Simulation summary

r2SCAN+U+rVV10 gives hexagonal Cl9 Cs3 W2 (P63/mmc, no. 194) an electron effective mass in the ab plane of 5.9 m0 and an electron effective mass along c of 13 m0.
DFT-r2SCAN gives trigonal Cl6 Li1 Na1 Re1 (P-31c, no. 163) an electron effective mass in the ab plane of 8.7 m0 and an electron effective mass along c of 27 m0.
DFT-r2SCAN gives Mg2SnSiP4 (I-4) an electron effective mass in the ab plane of 0.65 m0 and an electron effective mass along c of 0.49 m0.
r2SCAN+rVV10 predicts that orthorhombic Cs1 Mg1 Se3 Y1 (Cmcm, no. 63) has an electron effective mass along a of 0.40 m0, an electron effective mass along c of 0.70 m0 and an electron effective mass along the b axis of 2.7 m0.
r2SCAN+rVV10 gives trigonal Ag1 Cd1 Na1 Se2 (P3m1, no. 156) an electron effective mass in the ab plane of 0.11 m0 and an electron effective mass along c of 0.15 m0.
r2SCAN+rVV10 gives C12H18N6O (C2/c) a [10−1]-direction electron mass of 3.4 m0 and an electron effective mass along an axis tilted 13 degrees from [101] of 32 m0.
r2SCAN+U gives orthorhombic Ba1 O3 V1 (C2221, no. 20) an electron effective mass along the b axis of 3.2 m0, an electron effective mass along c of 3.3 m0 and an electron effective mass along a of 8.3 m0.
r2SCAN+U predicts that Ba2Ni(BO3)2 (C2/m) has an electron effective mass at 12° from the normal to the bc plane of 2.8 m0, an electron effective mass along a direction 12° from [001] of 5.9 m0 and an electron effective mass along the b axis of 6.4 m0.
DFT-r2SCAN predicts that SrGaIrO5 (C2/c) has an electron effective mass along c of 2.9 m0, a me* (⊥ bc) of 6.7 m0 and an electron effective mass along the b axis of 9.2 m0.
r2SCAN+rVV10 gives KNaCa2Br6 (R3) an electron effective mass in the ab plane of 0.36 m0 and an electron effective mass along c of 0.41 m0.
r2SCAN+rVV10 gives RbK(OH)Br (P21/m) an electron effective mass me* at 8° from a of 0.40 m0, an electron effective mass along the b axis of 0.42 m0 and a me* (8° from c*) of 0.43 m0.
r2SCAN+U gives Li3MnRhO6 (C2) an electron effective mass along an axis tilted 2 degrees from [10−1] of 3.1 m0, an electron effective mass along the b axis of 11 m0 and a [101]-direction electron mass of 12 m0.